DFT results

With r2SCAN, we obtain for Ba3In2MoO9 (P-3m1) a band-gap shift per unit pressure of -13.0 meV/GPa, a calculated slope of E_g versus the natural logarithm of volume of 1.84 eV, a calculated direct-gap volume deformation potential a_V of 1.74 eV and a hydrostatic bulk modulus of 141 GPa. Calculations on BaAu2As4 (Fddd) with r²SCAN+rVV10 yield a band-gap shift per unit pressure of 37.6 meV/GPa, a calculated slope of E_g versus the natural logarithm of volume of -1.50 eV, a calculated direct-gap volume deformation potential a_V of 0.11 eV and a hydrostatic bulk modulus of 39.9 GPa. Calculations on SrCuScTe2S (Cmcm) with r2SCAN yield a band-gap shift per unit pressure of -46.6 meV/GPa, a calculated slope of E_g versus the natural logarithm of volume of 2.46 eV, a calculated direct-gap volume deformation potential a_V of 1.58 eV and a hydrostatic bulk modulus of 52.9 GPa. Calculations on RuSi₆₄ (P4̄3m) with r2SCAN yield a band-gap shift per unit pressure of -22.1 meV/GPa, a calculated slope of E_g versus the natural logarithm of volume of 2.15 eV and a hydrostatic bulk modulus of 97.6 GPa. Calculations on BSe2 (P21/c) with r²SCAN+rVV10 yield a band-gap shift per unit pressure of -76.1 meV/GPa, a calculated slope of E_g versus the natural logarithm of volume of 1.02 eV, a calculated direct-gap volume deformation potential a_V of 0.85 eV and a hydrostatic bulk modulus of 13.4 GPa. With r²SCAN+U, we obtain for perovskite TbCrO₃ (remark: 4f levels left out; 4f moments left out) a band-gap shift per unit pressure of 3.6 meV/GPa, a calculated slope of E_g versus the natural logarithm of volume of -0.75 eV, a slope of ln(magnetic moment) vs. ln(volume) of 0.26 and a hydrostatic bulk modulus of 209 GPa. With r2SCAN, we obtain for Y₆SeO₁₂ (R3̄) a band-gap shift per unit pressure of 13.7 meV/GPa, a calculated slope of E_g versus the natural logarithm of volume of -2.14 eV, a calculated direct-gap volume deformation potential a_V of -2.45 eV and a hydrostatic bulk modulus of 156 GPa. Calculations on Mg₂PtO₄ (Imma) with r2SCAN yield a band-gap shift per unit pressure of 5.5 meV/GPa, a calculated slope of E_g versus the natural logarithm of volume of -0.84 eV, a calculated direct-gap volume deformation potential a_V of -1.61 eV and a hydrostatic bulk modulus of 154 GPa. Calculations on 4H-BaMnO₃ (P6₃/mmc) with r²SCAN+U yield a band-gap shift per unit pressure of 24.8 meV/GPa, a calculated slope of E_g versus the natural logarithm of volume of -3.27 eV, a calculated direct-gap volume deformation potential a_V of -3.27 eV, a slope of ln(magnetic moment) vs. ln(volume) of 0.45 and a hydrostatic bulk modulus of 132 GPa. Calculations on PbTe (I4/mmm) with r²SCAN+rVV10 yield a band-gap shift per unit pressure of -443 meV/GPa, a calculated slope of E_g versus the natural logarithm of volume of 9.33 eV, a calculated direct-gap volume deformation potential a_V of 4.59 eV and a hydrostatic bulk modulus of 21.1 GPa. In experiments on PbTe (Fm-3m), the pressure slope of the gap is -70 meV/GPa. In experiments on PbTe (NaCl-type, Fm-3m), the bulk modulus is 39.76 GPa (298 K, adiabatic). With r2SCAN, we obtain for antiperovskite Ca₃SnO (Pm3̄m) a band-gap shift per unit pressure of -27.3 meV/GPa, a calculated slope of E_g versus the natural logarithm of volume of 1.65 eV, a calculated direct-gap volume deformation potential a_V of 1.65 eV and a hydrostatic bulk modulus of 60.4 GPa. With r2SCAN, we obtain for Cu4ZrS4 (I-42m) a band-gap shift per unit pressure of -17.0 meV/GPa, a calculated slope of E_g versus the natural logarithm of volume of 1.37 eV, a calculated direct-gap volume deformation potential a_V of -0.80 eV and a hydrostatic bulk modulus of 80.3 GPa. Calculations on Ca₃SnSi₂O₉ (P2₁/c) with r2SCAN yield a band-gap shift per unit pressure of 59.6 meV/GPa, a calculated slope of E_g versus the natural logarithm of volume of -7.06 eV, a calculated direct-gap volume deformation potential a_V of -7.25 eV and a hydrostatic bulk modulus of 119 GPa. With r²SCAN+rVV10, we obtain for Sr₄CaS₅ (I4/mmm) a band-gap shift per unit pressure of -38.3 meV/GPa, a calculated slope of E_g versus the natural logarithm of volume of 2.13 eV, a calculated direct-gap volume deformation potential a_V of 2.07 eV and a hydrostatic bulk modulus of 55.7 GPa. Calculations on C₂H₉N₅O₇ (P1̄) with r²SCAN+rVV10 yield a band-gap shift per unit pressure of -101 meV/GPa, a calculated slope of E_g versus the natural logarithm of volume of 2.79 eV, a calculated direct-gap volume deformation potential a_V of 2.19 eV and a hydrostatic bulk modulus of 27.5 GPa. With r2SCAN, we obtain for Li2SrCeF8 (I-4) a band-gap shift per unit pressure of 36.8 meV/GPa, a calculated slope of E_g versus the natural logarithm of volume of -2.50 eV, a calculated direct-gap volume deformation potential a_V of -2.50 eV and a hydrostatic bulk modulus of 68.0 GPa. With r2SCAN, we obtain for YScS₃ (Pnma) a band-gap shift per unit pressure of -25.5 meV/GPa, a calculated slope of E_g versus the natural logarithm of volume of 2.00 eV and a hydrostatic bulk modulus of 78.6 GPa. Calculations on LaNiN₃ (C2/m) with r2SCAN yield a band-gap shift per unit pressure of -16.2 meV/GPa, a calculated slope of E_g versus the natural logarithm of volume of 1.09 eV, a calculated direct-gap volume deformation potential a_V of -0.27 eV and a hydrostatic bulk modulus of 67.0 GPa. With r2SCAN, we obtain for Sb2(HPO3)3 (P-1) a band-gap shift per unit pressure of -162 meV/GPa, a calculated slope of E_g versus the natural logarithm of volume of 2.42 eV, a calculated direct-gap volume deformation potential a_V of 1.58 eV and a hydrostatic bulk modulus of 14.9 GPa. Calculations on RhGeSbO6 (P-31c) with r2SCAN yield a band-gap shift per unit pressure of 19.0 meV/GPa, a calculated slope of E_g versus the natural logarithm of volume of -3.95 eV, a calculated direct-gap volume deformation potential a_V of -4.26 eV and a hydrostatic bulk modulus of 208 GPa. With r2SCAN, we obtain for α-BiNbO₄ a band-gap shift per unit pressure of -2.8 meV/GPa, a calculated slope of E_g versus the natural logarithm of volume of 0.25 eV, a calculated direct-gap volume deformation potential a_V of -0.06 eV and a hydrostatic bulk modulus of 88.6 GPa. With r²SCAN+rVV10, we obtain for Mg4CdTe5 (P3m1) a band-gap shift per unit pressure of 83.2 meV/GPa, a calculated slope of E_g versus the natural logarithm of volume of -3.27 eV, a calculated direct-gap volume deformation potential a_V of -3.27 eV and a hydrostatic bulk modulus of 39.2 GPa. With r²SCAN+U, we obtain for Ca₃CoNb₂O₉ (P2₁/c) a band-gap shift per unit pressure of -17.9 meV/GPa, a calculated slope of E_g versus the natural logarithm of volume of 2.84 eV, a calculated direct-gap volume deformation potential a_V of 3.06 eV, a slope of ln(magnetic moment) vs. ln(volume) of -0.01 and a hydrostatic bulk modulus of 158 GPa. With r²SCAN+rVV10, we obtain for ZnSn2Se4 (C2) a band-gap shift per unit pressure of -98.4 meV/GPa, a calculated slope of E_g versus the natural logarithm of volume of 2.70 eV, a calculated direct-gap volume deformation potential a_V of 2.64 eV and a hydrostatic bulk modulus of 27.5 GPa.